DFT results

Compound  Space group  Theory  Result
Tm2Zn17  R-3m, no. 166  r2SCAN meta-GGA  hull distance 0.0 meV atom⁻¹; total density of states (TDOS) at E_F 0.21 per eV per atom; bare electronic specific heat coefficient γ 9.3 mJ/(mol K²); mass per unit volume 8.32 g/cm3
Al4BaMn  Pmma, no. 51  r2SCAN meta-GGA  hull distance 80 meV atom⁻¹; E_coh per atom 3.49 eV atom⁻¹; total density of states (TDOS) at E_F 0.29 per eV per atom; bare electronic specific heat coefficient γ 4.08 mJ/(mol K²); mass per unit volume 3.82 g/cm3
Al11SiZr4  Pmmm, no. 47  r2SCAN meta-GGA  hull distance 20 meV atom⁻¹; E_coh per atom 4.69 eV atom⁻¹; total density of states (TDOS) at E_F 0.29 per eV per atom; bare electronic specific heat coefficient γ 10.9 mJ/(mol K²); mass per unit volume 4.21 g/cm3
Sc6N5  C2/m  r2SCAN meta-GGA  hull distance 0.0 meV atom⁻¹; E_coh per atom 6.38 eV atom⁻¹; total density of states (TDOS) at E_F 0.20 per eV per atom; bare electronic specific heat coefficient γ 5.2 mJ/(mol K²); mass per unit volume 4.09 g/cm3
B2Rh9Sn3Y3  P-62m, no. 189  r2SCAN meta-GGA  hull distance 0.0 meV atom⁻¹; E_coh per atom 5.70 eV atom⁻¹; total density of states (TDOS) at E_F 0.31 per eV per atom; bare electronic specific heat coefficient γ 12.2 mJ/(mol K²); mass per unit volume 9.68 g/cm3; ΔH_f (incl. SOC) -0.789 eV atom⁻¹
Au4InSn3  P2/c, no. 13  r2SCAN meta-GGA  hull distance 51 meV atom⁻¹; E_coh per atom 3.36 eV atom⁻¹; total density of states (TDOS) at E_F 0.41 per eV per atom; bare electronic specific heat coefficient γ 7.76 mJ/(mol K²); mass per unit volume 11.38 g/cm3; ΔH_f (incl. SOC) -0.119 eV atom⁻¹
MgInGa3  P21/c  r2SCAN meta-GGA  hull distance 73 meV atom⁻¹; E_coh per atom 2.55 eV atom⁻¹; total density of states (TDOS) at E_F 0.31 per eV per atom; bare electronic specific heat coefficient γ 3.65 mJ/(mol K²); mass per unit volume 5.58 g/cm3
Ag2Au5Mg2  P-1, no. 2  r2SCAN meta-GGA  hull distance 44 meV atom⁻¹; E_coh per atom 3.22 eV atom⁻¹; total density of states (TDOS) at E_F 0.26 per eV per atom; bare electronic specific heat coefficient γ 5.58 mJ/(mol K²); mass per unit volume 13.25 g/cm3; ΔH_f (incl. SOC) -0.303 eV atom⁻¹
MoNbV2  P4/mmm, no. 123  r2SCAN meta-GGA  hull distance 72 meV atom⁻¹; E_coh per atom 5.39 eV atom⁻¹; total density of states (TDOS) at E_F 1.10 per eV per atom; bare electronic specific heat coefficient γ 10.40 mJ/(mol K²); mass per unit volume 8.03 g/cm3
Ge2SrY2  P4/mbm, no. 127  r2SCAN meta-GGA  hull distance 223 meV atom⁻¹; E_coh per atom 4.24 eV atom⁻¹; total density of states (TDOS) at E_F 0.34 per eV per atom; bare electronic specific heat coefficient γ 4.00 mJ/(mol K²); mass per unit volume 5.18 g/cm3
Ni4Sb  I4/m, no. 87  r2SCAN meta-GGA  hull distance 52 meV atom⁻¹; E_coh per atom 4.28 eV atom⁻¹; total density of states (TDOS) at E_F 0.79 per eV per atom; bare electronic specific heat coefficient γ 9.30 mJ/(mol K²); mass per unit volume 9.78 g/cm3; ΔH_f (incl. SOC) -0.047 eV atom⁻¹
As2CePd2  I4/mmm, no. 139  r2SCAN meta-GGA  hull distance 28 meV atom⁻¹; E_coh per atom 4.52 eV atom⁻¹; total density of states (TDOS) at E_F 0.31 per eV per atom; bare electronic specific heat coefficient γ 3.65 mJ/(mol K²); mass per unit volume 8.69 g/cm3